Calculated properties

r2SCAN+U run on VP2O6 [C2/c] finished: average on-site plus induced spin moment μ_s per V = 3 μB
DFT (r2SCAN) run on AcMnO2S [No. 63] finished: average on-site plus induced spin moment μ_s per Mn = 4 μB
DFT (r2SCAN) run on Pd3Pt [I4/mmm] finished: average on-site plus induced spin moment μ_s per Pt = 0.53 μB
DFT (r2SCAN) run on CuRh2O4 [I41/amd] finished: average on-site plus induced spin moment μ_s per Cu = 0.99 μB
r2SCAN+rVV10 run on PbGd2Br2 [No. 164] finished: average on-site plus induced spin moment μ_s per Gd = 7 μB
r2SCAN+U run on Mg2NiTa2O8 [No. 15] finished: average on-site plus induced spin moment μ_s per Ni = 2 μB
DFT (r2SCAN) run on Hf2FeGe [P21/m] finished: average on-site plus induced spin moment μ_s per Fe = 1.3 μB
DFT (r2SCAN) run on CoIr2Te6 [No. 12] finished: average on-site plus induced spin moment μ_s per Co = 0.60 μB
DFT (r2SCAN) run on TiMnSi [No. 189] finished: average on-site plus induced spin moment μ_s per Mn = 2.46 μB
DFT (r2SCAN) run on Ba2Fe2O5 (dibarium ferrite) [No. 15] finished: average on-site plus induced spin moment μ_s per Fe = 4.64 μB
DFT (r2SCAN) run on V6PdAs [No. 200] finished: average on-site plus induced spin moment μ_s per V = 0.48 μB
r2SCAN+U+rVV10 run on Rb2CuCl4 (rubidium tetrachlorocuprate) [No. 64] finished: average on-site plus induced spin moment μ_s per Cu = 1 μB
DFT (r2SCAN) run on VRhPd [No. 107] (remark: With all its spins parallel, the crystal lies 13 meV per spin above this order in r2SCAN, which is far less than in the model. So its spins don't follow the model, and none of these values can be relied on) finished: average on-site plus induced spin moment μ_s per V = 0.86 μB
r2SCAN+U run on Mn3TiO8 [No. 186] finished: average on-site plus induced spin moment μ_s per Mn = 3 μB
DFT (r2SCAN) run on Rb2CrH5 [P4/mmm] finished: average on-site plus induced spin moment μ_s per Cr = 3.04 μB
r2SCAN+U run on CuCoP2O7 [P1] finished: average on-site plus induced spin moment μ_s per Cu = 1 μB, average on-site plus induced spin moment μ_s per Co = 3 μB